Crystal	Space group	Functional	Remark	Top optical phonon [cm⁻¹]
Na2Li3CoO4	Pnnm	r2SCAN+U	without LO-TO splitting	722